| Crystal | Symmetry | Functional | Result |
|---|---|---|---|
| AsLa₄P₃ | No. 221 | PBEsol | unit-cell volume 217.3 Å³; number of atoms in the cell 8; volume per atom 27.16 Å³ |
| Hf₄PdPt₃ | No. 6 | rMS-RPBEl | unit-cell volume 147.1 Å³; number of atoms in the cell 8 |
| RhCuAl2 | P4/mmm | PBEsol | unit cell volume 52.61 Å³; number of formula units Z 1; volume per atom 13.15 Å³ |
| normal spinel CoGa₂O₄ | - | PBE+U | volume of the conventional unit cell (56 atoms) 605.9 Å³; volume per atom 10.82 Å³ |
| HfPdSc₂ | No. 123 | r²SCAN | unit cell volume (4 atoms) 81.86 Å³ |
| I₅PdRb₂ | No. 12 | r2SCAN+rVV10 | volume of the unit cell 1318 Å³; number of atoms in the cell 32; volume per atom 41.19 Å³ |
| Ba₂NbO₆Ru | No. 225 | r²SCAN | volume of the conventional unit cell (40 atoms) 532.6 Å³ |
| Cd2GeSiN4 | P21 | PET-OMAD-S (machine-learned potential) | conventional cell volume 198.8 Å³; number of formula units Z 2 |
| GeSiSn₂ | No. 42 | PBEsol | unit cell volume (16 atoms) 352.0 Å³ |
| Co₃Fe₂Ga | No. 164 | r²SCAN | volume of the unit cell 137.0 Å³; number of formula units Z 2; volume per atom 11.42 Å³ |
| Co₅Ni₇ | No. 65 | PBEsol | unit cell volume (Z = 2) 249.3 Å³; volume per atom 10.39 Å³ |
| Pt₃Ru₅ | No. 25 | PBE | volume of the conventional unit cell 115.8 Å³; number of formula units Z 1 |
| Y3O | P6322 | r2SCAN+rVV10 | cell volume (Z = 2) 185.0 Å³ |
| Fe₂NpSi₂ | No. 139 | PBEsol | unit cell volume (10 atoms) 141.7 Å³; volume per atom 14.17 Å³ |
| Bi₂InSbTe₆ | No. 6 | PBE+D3(BJ) | cell volume V (Z = 1) 322.2 Å³ |
| InRu₃Sc₄ | No. 123 | PBEsol | unit-cell volume 137.4 Å³; number of formula units Z 1 |